First-principles data

At the r²SCAN level, tetragonal GaRhMg₄ (space group I4/mcm, tetragonal) shows a ρλ product along the least favorable axis of 15.9 ×10⁻¹⁶ Ω m².
According to r²SCAN, Mg2PtIn (space group P4/mmm) has an unscreened plasma frequency of 7.14 eV, a vF,rms of 12.0 ×10⁵ m/s, a ρλ of 12.1 ×10⁻¹⁶ Ω m², a smallest intraband plasma frequency of 7.02 eV, a maximum plasma frequency of 7.20 eV and a resistivity–mean free path product along the best axis of 11.8 ×10⁻¹⁶ Ω m².
According to HSE, cubic Ga₁₂Nb (space group Im3̄, cubic) has a DOS within ~0.4 eV of EF of 0.357 states/eV per atom.
According to HSE, cubic plutonium monosilicide (space group Pm3̄m, cubic) has a theoretical energy gap of 0.0 eV.
At the r2SCAN+rVV10 with HSE06 band edges level, trigonal SiO₂(011̄1)/cubic CsPbF₃(110) shows a valence band step from the substrate to the film of -3.87 eV and a conduction band step from the substrate to the film of 1.23 eV.
According to r2SCAN+U shifted to the HSE06 gap, tetragonal InMnMgO₄ (space group P4₁22, tetragonal) has a theoretical onset–gap separation (E_onset − E_gap) of 0.25 eV, a direct optical absorption onset E_onset at 10 μm⁻¹ of 4.57 eV, a 589 nm absorption coefficient due to k-conserving transitions of 0.00 per μm and a maximum theoretical PV efficiency for a 0.5-micrometer-thick absorber (direct absorption only) of 5.3 %.
At the r2SCAN shifted to the HSE06 gap level, NaBaGaS3 (space group Pnma) shows a direct optical absorption onset E_onset at 1 μm⁻¹ of 4.10 eV, a theoretical onset–gap separation (E_onset − E_gap) of 0.54 eV, a direct optical absorption onset E_onset at 10 μm⁻¹ of 4.47 eV, a 589 nm absorption coefficient due to k-conserving transitions of 0.00 per μm and a maximum theoretical PV efficiency for a 0.5-micrometer-thick absorber (direct absorption only) of 0.1 %.
At the r2SCAN+rVV10 level, NaCuBr4 (space group P21/c) shows a Cu quadrupolar coupling constant CQ (absolute value) of 61.2 MHz and a highest ν_NQR(Cu) of 30.6 MHz.